formula & space group & case & method & mean electron mass [electron masses] \\
\hline
Cs4ZnCdSb2H2 & Pm & -1% uniaxial strain along [001] & r²SCAN & 0.40 \\
Gd5Mo2O12 & P1 & - & r²SCAN+U & 6.20 \\
mullite-type BiMn2O5 & - & - & r²SCAN+U & 3.60 \\
Tl2CaBr4 & Pbam & - & r²SCAN+rVV10 & 0.64 \\